{"formula": "Li2BaTe2", "sg": "Pnma", "xc": "r2SCAN with the gap of HSE06, with independent particles", "film's extinction coefficient k at 532 nm": 0.00, "film's refractive index n at 532 nm": 2.58}